When MgAg4Al (Amm2) is calculated with r2SCAN, the interband part of Im ε(ω) at a photon energy of 3 eV is 6.8 and the interband part of Im ε(ω) at a photon energy of 5 eV is 3.4.
We ran r2SCAN on intermetallic Ag7Ga3 (C2/m) and found that its interband part of Im ε(ω) at a photon energy of 0.5 eV is 112, its interband part of Im ε(ω) at a photon energy of 0.75 eV is 57, its interband part of Im ε(ω) at a photon energy of 1 eV is 40, its interband part of Im ε(ω) at a photon energy of 1.25 eV is 28, its interband part of Im ε(ω) at a photon energy of 1.5 eV is 22 and its interband part of Im ε(ω) at a photon energy of 2 eV is 12.
We ran r2SCAN on intermetallic Mo2Co3Ga (P63/mmc) and found that its interband part of Im ε(ω) at a photon energy of 3 eV is 22 and its interband part of Im ε(ω) at a photon energy of 5 eV is 8.3.
We ran r2SCAN on intermetallic Sc3Zn2Sn (Cmmm) and found that its interband part of Im ε(ω) at a photon energy of 3 eV is 14 and its interband part of Im ε(ω) at a photon energy of 5 eV is 7.8.
We ran r2SCAN on Ba6Pd2Ag (P-31m) and found that its interband part of Im ε(ω) at a photon energy of 0.5 eV is 31, its interband part of Im ε(ω) at a photon energy of 0.75 eV is 25, its interband part of Im ε(ω) at a photon energy of 1 eV is 23, its interband part of Im ε(ω) at a photon energy of 1.25 eV is 20, its interband part of Im ε(ω) at a photon energy of 1.5 eV is 17 and its interband part of Im ε(ω) at a photon energy of 2 eV is 7.1.
When CaRhIrGe2 (I-4m2) is calculated with r2SCAN, the interband part of Im ε(ω) at a photon energy of 0.5 eV is 11, the interband part of Im ε(ω) at a photon energy of 0.75 eV is 22, the interband part of Im ε(ω) at a photon energy of 1 eV is 21, the interband part of Im ε(ω) at a photon energy of 1.25 eV is 17, the interband part of Im ε(ω) at a photon energy of 1.5 eV is 16 and the interband part of Im ε(ω) at a photon energy of 2 eV is 15.
We ran r2SCAN on intermetallic Au3GaAl (Pmmn) and found that its interband part of Im ε(ω) at a photon energy of 0.5 eV is 66, its interband part of Im ε(ω) at a photon energy of 0.75 eV is 48, its interband part of Im ε(ω) at a photon energy of 1 eV is 38, its interband part of Im ε(ω) at a photon energy of 1.25 eV is 34, its interband part of Im ε(ω) at a photon energy of 1.5 eV is 33 and its interband part of Im ε(ω) at a photon energy of 2 eV is 24.
When Ni3Zn2Ga2 (R-3m) is calculated with r2SCAN, the interband part of Im ε(ω) at a photon energy of 0.5 eV is 31, the interband part of Im ε(ω) at a photon energy of 0.75 eV is 24, the interband part of Im ε(ω) at a photon energy of 1 eV is 36, the interband part of Im ε(ω) at a photon energy of 1.25 eV is 31, the interband part of Im ε(ω) at a photon energy of 1.5 eV is 26 and the interband part of Im ε(ω) at a photon energy of 2 eV is 12.
When lanthanum yttrium selenide (La3Y5Se8) (R-3m) is calculated with r2SCAN+rVV10, the interband part of Im ε(ω) at a photon energy of 3 eV is 1.3 and the interband part of Im ε(ω) at a photon energy of 5 eV is 6.2.
When yttrium tin antimonide (Y2SnSb) (Cmcm) is calculated with r2SCAN+rVV10, the interband part of Im ε(ω) at a photon energy of 0.5 eV is 17, the interband part of Im ε(ω) at a photon energy of 0.75 eV is 16, the interband part of Im ε(ω) at a photon energy of 1 eV is 14, the interband part of Im ε(ω) at a photon energy of 1.25 eV is 16, the interband part of Im ε(ω) at a photon energy of 1.5 eV is 15 and the interband part of Im ε(ω) at a photon energy of 2 eV is 14.
When SrLaPd4 (F-43m) is calculated with r2SCAN, the interband part of Im ε(ω) at a photon energy of 0.5 eV is 12, the interband part of Im ε(ω) at a photon energy of 0.75 eV is 21, the interband part of Im ε(ω) at a photon energy of 1 eV is 32, the interband part of Im ε(ω) at a photon energy of 1.25 eV is 34, the interband part of Im ε(ω) at a photon energy of 1.5 eV is 29 and the interband part of Im ε(ω) at a photon energy of 2 eV is 21.
When intermetallic Y4MgAuZn2 (R-3m) is calculated with r2SCAN, the interband part of Im ε(ω) at a photon energy of 3 eV is 9.6 and the interband part of Im ε(ω) at a photon energy of 5 eV is 4.5.
When BaEuCu2Sb2 (P-3m1) is calculated with r2SCAN+rVV10, the interband part of Im ε(ω) at a photon energy of 3 eV is 8.0 and the interband part of Im ε(ω) at a photon energy of 5 eV is 6.5.
When intermetallic YAu7Al5 (Imm2) is calculated with r2SCAN, the interband part of Im ε(ω) at a photon energy of 0.5 eV is 130, the interband part of Im ε(ω) at a photon energy of 0.75 eV is 70, the interband part of Im ε(ω) at a photon energy of 1 eV is 58, the interband part of Im ε(ω) at a photon energy of 1.25 eV is 46, the interband part of Im ε(ω) at a photon energy of 1.5 eV is 36 and the interband part of Im ε(ω) at a photon energy of 2 eV is 22.
We ran r2SCAN on intermetallic W2CrMn3 (R-3m) and found that its interband part of Im ε(ω) at a photon energy of 3 eV is 27 and its interband part of Im ε(ω) at a photon energy of 5 eV is 16.
We ran r2SCAN on intermetallic Cu2Au5Zn2 (C2/m) and found that its interband part of Im ε(ω) at a photon energy of 3 eV is 7.0 and its interband part of Im ε(ω) at a photon energy of 5 eV is 4.5.